BiAu₂Na₄Sb (Amm2, orthorhombic) / r2SCAN+rVV10 / magnitude of the Sb quadrupole coupling constant 195 MHz / position of the highest-frequency peak in the antimony NQR spectrum 57.7 MHz
Al₃ZnMg₂ (R3̄m, rhombohedral) / r2SCAN / magnitude of the Zn quadrupole coupling constant 5.84 MHz / position of the highest-frequency peak in the zinc NQR spectrum 1.75 MHz / EFG Vzz (Al) -0.38 ×10²¹ V/m² / Al quadrupolar asymmetry parameter ηQ 0.29 / magnitude of the Al quadrupole coupling constant 1.33 MHz / position of the highest-frequency peak in the aluminum NQR spectrum 0.394 MHz
Hg₂CuKBr₆ (P1, triclinic) / r2SCAN+rVV10 / magnitude of the Cu quadrupole coupling constant 12.6 MHz / position of the highest-frequency peak in the copper NQR spectrum 7.12 MHz
BiPd₇Sb₂ (I4/mmm, tetragonal) / r2SCAN / magnitude of the Sb quadrupole coupling constant 67.8 MHz / position of the highest-frequency peak in the antimony NQR spectrum 20.3 MHz